DFT results

formula & symmetry & method & result \\
\hline
Pb2P2O7 & C2/m & MACE-MPA-0 (machine-learned potential) & volume of the conventional unit cell 345.3 Å³; number of atoms in the cell 22 \\
gallium monoarsenide & - & LAK & volume of the conventional unit cell 190.9 Å³; number of formula units Z 4 \\
actinium mononitride & Fm-3m & r2SCAN+rVV10 & volume of the conventional unit cell 167.8 Å³; number of atoms in the cell 8 \\
In6BAs7 & R3m & PBEsol & volume of the conventional unit cell (hexagonal axes, Z = 3) 1099 Å³ \\
Au2I3 & R-3c & PBEsol & volume of the conventional unit cell (hexagonal axes, Z = 6) 900.8 Å³; volume per atom 30.03 Å³ \\
ZrMnP & Pnma & r2SCAN & volume of the conventional unit cell (12 atoms) 177.7 Å³ \\
fluorite-type AuIn2 & - & PET-OMat-S (machine-learned potential) & volume of the conventional unit cell 293.6 Å³; number of formula units Z 4 \\
Cd2Al3InO8 & R-3m & MACE-MPA-0 (machine-learned potential) & volume of the conventional unit cell (hexagonal axes) 488.3 Å³; number of formula units Z 3 \\
Ga2B2NAs3 & Amm2 & PBEsol & volume of the conventional unit cell (Z = 2) 243.8 Å³ \\
PNO & Cc & SCAN+rVV10 & volume of the conventional unit cell (Z = 4) 147.3 Å³ \\
InAl3As4 & P-43m & PET-OMAD-S (machine-learned potential) & volume of the conventional unit cell 192.9 Å³; number of formula units Z 1 \\
MgLa2NiIn & P4/mmm & PBEsol+SOC & volume of the conventional unit cell (Z = 1) 135.3 Å³ \\
CsCdAuTe2 & Cmme & r2SCAN+rVV10 & volume of the conventional unit cell (Z = 4) 713.8 Å³ \\
Ti2VMoN2 & Imm2 & r2SCAN+rVV10 & volume of the conventional unit cell (Z = 2) 141.5 Å³ \\
CdZn3SSe3 & R3m & LDA & volume of the conventional unit cell (hexagonal axes) 533.1 Å³; number of formula units Z 3 \\
TaGeP & P4/nmm & HISS & volume of the conventional unit cell (6 atoms) 93.59 Å³ \\
Be6PbGe5P12 & P1 & r2SCAN & volume of the conventional unit cell (Z = 2) 864.0 Å³ \\
Sr2PtO4 & Cmmm & HSE06 & volume of the conventional unit cell 232.9 Å³; number of atoms in the cell 14 \\
rocksalt yttrium monoantimonide & Fm-3m & PBEsol & volume of the conventional unit cell 229.0 Å³; number of formula units Z 4 \\
SrMg14FeSi8O32 & P-1 & r2SCAN+U & volume of the conventional unit cell 597.0 Å³; number of atoms in the cell 56; volume per atom 10.66 Å³ \\
ZrPtSSe3 & P3m1 & rVV10 & volume of the conventional unit cell (6 atoms) 141.3 Å³; volume per atom 23.55 Å³ \\
PtPd2Ni4 & R3m & MACE-MPA-0 (machine-learned potential) & volume of the conventional unit cell (hexagonal axes, 21 atoms) 276.2 Å³ \\
Zn5S4Se & I-4m2 & PET-OMat-S (machine-learned potential) & volume of the conventional unit cell 417.1 Å³; number of formula units Z 2 \\
Nb2TiSnS8 & P-1 & vdW-DF2 & volume of the conventional unit cell (Z = 1) 280.1 Å³ \\
La3RuN5 & I4/mcm & r2SCAN+rVV10 & volume of the conventional unit cell 548.3 Å³; number of atoms in the cell 36 \\
Ag2ZnSb & P-3m1 & r2SCAN+rVV10 & volume of the conventional unit cell (Z = 20) 1584 Å³ \\
lanthanum nickel borocarbide & I4/mmm & PBEsol & volume of the conventional unit cell (12 atoms) 136.6 Å³ \\
Mg8BeZn7Si16As32 & I-4 & r2SCANh & volume of the conventional unit cell 2839 Å³; number of atoms in the cell 128; volume per atom 22.18 Å³ \\
LaBi2 & Cmce & PBE & volume of the conventional unit cell 806.2 Å³; number of formula units Z 8 \\
La2AlInSe4 & Pm & PET-OMat-S (machine-learned potential) & volume of the conventional unit cell 208.2 Å³; number of formula units Z 1 \\
MoAl & R-3m & PBEsol & volume of the conventional unit cell (hexagonal axes) 91.51 Å³; number of atoms in the cell 6 \\
Y3Ir3Sn & Cmcm & MACE-MPA-0 (machine-learned potential) & volume of the conventional unit cell 616.8 Å³; number of atoms in the cell 28 \\